{"compound": "Ca6Bi3Br2Cl", "space_group": "P31m", "method": "r2SCAN", "unit cell volume [Å³]": 440.9, "number of atoms in the cell": 12}
{"compound": "Zn₄In₂O₇", "space_group": "P6₃/mmc", "method": "r2SCAN", "unit cell volume [Å³]": 328.1, "number of atoms in the cell": 26}
{"compound": "tungsten trisulphide", "space_group": "P4/ncc", "method": "r2SCAN", "unit cell volume (16 atoms) [Å³]": 402.8}
{"compound": "rhombohedral barium bismuthate", "method": "MACE-MPA-0 (machine-learned potential)", "unit cell volume (hexagonal axes, 30 atoms) [Å³]": 515.7}
{"compound": "cadmium(II) fluoride", "space_group": "P3₁21", "method": "PBEsol", "unit cell volume [Å³]": 117.3, "number of formula units Z": 3, "volume per atom [Å³]": 13.03}
{"compound": "KBr₄Cl", "space_group": "Cmcm", "method": "r²SCAN+rVV10", "unit cell volume (Z = 4) [Å³]": 872.4}
{"compound": "KInO₂", "space_group": "P6₃/mmc", "method": "r2SCAN", "unit cell volume [Å³]": 115.7, "number of atoms in the cell": 8}
{"compound": "MgSnAl₄O₈", "space_group": "F-43m", "method": "PBE", "unit cell volume (Z = 4) [Å³]": 604.9, "volume per atom [Å³]": 10.80}
{"compound": "(NF₃)(CF₄)", "space_group": "Pc", "method": "r²SCAN+rVV10", "unit cell volume (18 atoms) [Å³]": 230.4}
{"compound": "AgNbO₄", "space_group": "P2/c", "method": "r2SCAN", "unit cell volume (Z = 2) [Å³]": 146.4}
{"compound": "SnSiGe₂", "space_group": "R3m", "method": "MACE-MPA-0 (machine-learned potential)", "unit cell volume (hexagonal axes, 24 atoms) [Å³]": 606.5}
{"compound": "GeAsSe", "space_group": "Pnna", "method": "HSEsol", "unit cell volume [Å³]": 618.7, "number of atoms in the cell": 24, "volume per atom [Å³]": 25.78}
{"compound": "LuVSe4", "space_group": "I41/a", "method": "r²SCAN-L", "unit cell volume [Å³]": 586.4, "number of atoms in the cell": 24}
{"compound": "1T-NbSe2", "space_group": "P-3m1", "method": "LDA", "unit cell volume (3 atoms) [Å³]": 61.48}
{"compound": "Cu₅TeS₄", "space_group": "I-4m2", "method": "r²SCAN+rVV10", "unit cell volume [Å³]": 366.4, "number of formula units Z": 2}
{"compound": "Hf₂TaTiO₈", "space_group": "C222", "method": "optPBE-vdW", "unit cell volume [Å³]": 325.7, "number of atoms in the cell": 24, "volume per atom [Å³]": 13.57}